DFT results

Q: What does r2SCAN+D3(BJ) give for a neutral O interstitial in GaAl7Sb8 [Cm] (32-atom cell, from the pure elements)?
A: The ΔEf is -1.5 eV.

Q: What does DFT (r2SCAN) give for monoclinic Ca1 F5 Ga1 [C2/c]?
A: The conduction-band density-of-states effective mass is 0.60 m₀, the effective density of states for electrons at T = 300 K is 1.2e+19 per cm³, the CB1–CB2 separation is 2.72 eV, the effective mass (holes) is 8.4 m₀, the mdh* is 7.9 m₀ and the effective density of states in the valence band at 300 K is 5.6e+20 per cm³.